DFT results

[r²SCAN+rVV10] Rb₂Te₂Se₃ (space group C2/m): states at Fermi level with spin-orbit coupling = 0.29 per eV per atom
[HSE06] SrRuP2O8 (space group C2/m): calculated gap between filled and empty levels = 1.989 eV, largest spin moment on one atom = 1.293 μB
[r²SCAN+rVV10] niobium diantimonide (101̄)/SrCu₂O₂(100) stack: shortest distance across = 2.51 Å, interface dipole = 0.98 eV
[r²SCAN shifted to the HSE06 gap] CuScOSe (space group P222₁): refractive index at 589 nm (along a) = 2.71, refractive index at 589 nm (along b) = 2.69, refractive index at 589 nm (along c) = 2.68
[r²SCAN + spin-orbit coupling] La₄O₄Se₃ (space group Amm2), hole carriers: Seebeck coefficient at 300 K (doping 1e+18 per cm³) = 675 μV/K, Seebeck coefficient at 300 K (doping 1e+19 per cm³) = 477 μV/K, Seebeck coefficient at 300 K (doping 1e+20 per cm³) = 280 μV/K, Seebeck coefficient at 300 K (doping 1e+21 per cm³) = 83 μV/K
[PET-MAD-S 1.6 (machine-learned potential)] Pd₃Cu₂Sb (space group Cmmm): bulk modulus = 129 GPa
[r2SCAN] Ti₃Cu (space group P4/mmm): states at the Fermi level per eV per atom of its element (Ti 3d) = 0.70, states at the Fermi level per eV per atom of its element (Cu 3d) = 0.073
[r2SCAN] Fe₅IrPt₂ (space group I4/mmm) (remark: metallic, and in good metals electrons carry most of the heat): bulk over shear modulus = 3.44, longitudinal sound speed = 4.69 km/s, transverse sound speed = 2.15 km/s, mean sound speed = 2.42 km/s, Debye temperature = 303 K, minimum lattice thermal conductivity = 0.88 W/(m K)
[r2SCAN] PbTi₃O₇ (space group P2₁/m): vibrational free energy (50 K) = 66 meV/atom, vibrational free energy (100 K) = 64 meV/atom, vibrational free energy (200 K) = 55 meV/atom, vibrational free energy (298 K) = 38 meV/atom, vibrational free energy (600 K) = -50 meV/atom, vibrational free energy (1000 K) = -222 meV/atom
[r2SCAN] TlPbBr₃ (space group R3̄c): mean electron effective mass = 0.66 m_e
[PBEsol+SOC] La₃Fe₂B₂N₃ (space group I4/mmm): density of states within about 0.2 eV of the Fermi level = 0.359 states/eV per atom, largest spin moment on one atom = 1.671 μB, largest orbital moment on one atom, in size = 0.059 μB
[PET-OMat-S+D3(BJ) (machine-learned potential)] ordered SnS₁.₂Se₀.₈ (space group C2/m), ultrathin sheet, 1 ML: formation energy = -0.4 eV/atom
[r2SCAN] Pb₂EuAl₃O₈ (space group Pn3̄m): bulk modulus = 103 GPa
[r²SCAN+rVV10] TlRuH2Cl8 (space group P-1): Neel temperature = 17 K, mean field temperature = 24 K, Curie Weiss temperature = -23 K, magnon bandwidth = 13 meV, fastest magnon speed = 7.9 km/s, slowest magnon speed = 5.5 km/s
[r²SCAN with HSE06 band edges] ordered Hf₀.₅Ti₀.₅O₂ (space group P1̄), Ce replacing Hf (Ce_Hf) (remark: further charges may be stable): zero phonon line (hole capture at charge -1) = 3.49 eV, relaxation energy (hole capture at charge -1) = 0.63 eV, mean phonon energy (hole capture at charge -1) = 78 meV, lower bound on the Huang Rhys factor (hole capture at charge -1) = 8.0, classical barrier to nonradiative capture (hole capture at charge -1) = 3.26 eV, emission peak if radiative (hole capture at charge -1) = 2.86 eV
[r²SCAN + spin-orbit coupling] RaBiO₂Br (space group Cmcm): valence spin splitting = 0.00 meV, valence spin splitting coefficient α = 0.00 eV Å, conduction spin splitting = 0.00 meV, conduction spin splitting coefficient α = 0.00 eV Å